Simulation summary

crystal, space group, functional, result
cubic Bi₄Si₃O₁₂(100) on a tetragonal NiSi₃P₄(100) substrate, -, r²SCAN+rVV10, interfacial work of separation 1.01 J m-2; shortest nearest-neighbour distance across the interface 1.64 Å; interfacial dipole 0.21 eV
ZrFePd2, I4/mmm, r2SCAN meta-GGA, single-crystal elastic constant C12 144.9 GPa; single-crystal elastic constant C13 124.9 GPa; single-crystal elastic constant C33 263.8 GPa; single-crystal elastic constant C44 79.11 GPa; maximum atom-resolved spin moment 2.988 Bohr magnetons; VRH Poisson's ratio 0.328